compound	symmetry	method	Debye temperature θD [K]	expt.
cubic BaSnO3	Pm-3m	r2SCAN0	536	Debye temperature = 522 K (cubic, ceramic, from elastic constants, about 95% dense, ultrasonic pulse-echo)